DFT results

Compound  Space group  Case  Theory  E_surf [J/m2]
Zn4Ta2O9(0001) slab  P-3c1, no. 165  outermost layer Zn, subsurface 3 O  r²SCAN  0.80